First-principles data

compound & space group & functional & result \\
\hline
MgRuIrSi & No. 216 & r²SCAN & ruthenium 4d occupation number per atom 7.8; barycentre of the filled part of the Ru 4d band referenced to the Fermi energy -2.13 eV; iridium 5d occupation number per atom 8.3; barycentre of the filled part of the Ir 5d band referenced to the Fermi energy -2.98 eV; silicon 3p occupation number per atom 2.9; barycentre of the filled part of the Si 3p band referenced to the Fermi energy -4.61 eV \\
C12H18N8O6 & P-1 & r²SCAN+rVV10 & carbon 2p occupation number per atom 2.6; C 2p-band center vs. VBM (occupied states) -5.06 eV; hydrogen 1s occupation number per atom 0.6; H 1s-band center vs. VBM (occupied states) -5.71 eV; oxygen 2p occupation number per atom 4.5; O 2p-band center vs. VBM (occupied states) -3.02 eV \\
CoGaCrO4 & No. 91 & r²SCAN+U & cobalt 3d occupation number per atom 7.2; Co 3d-band center vs. VBM (occupied states) -2.56 eV; gallium 4s occupation number per atom 0.5; Ga 4s-band center vs. VBM (occupied states) -6.74 eV; gallium 4p occupation number per atom 0.8; Ga 4p-band center vs. VBM (occupied states) -4.79 eV \\
KMnGeF5 & C2/c & r²SCAN+U & potassium 3p occupation number per atom 6.0; K 3p-band center vs. VBM (occupied states) -11.71 eV; manganese 3d occupation number per atom 5.1; Mn 3d-band center vs. VBM (occupied states) -1.86 eV; germanium 4s occupation number per atom 1.7; Ge 4s-band center vs. VBM (occupied states) -4.41 eV \\